DFT results

Within r2SCAN+rVV10, C32H28MnO10 (P-1, triclinic) is found to have an elastic tensor component C11 of 21.3 GPa, an elastic tensor component C12 of 19.9 GPa, an elastic tensor component C13 of 21.0 GPa, an elastic tensor component C22 of 32.6 GPa, an elastic tensor component C23 of 28.1 GPa and an elastic tensor component C33 of 47.9 GPa.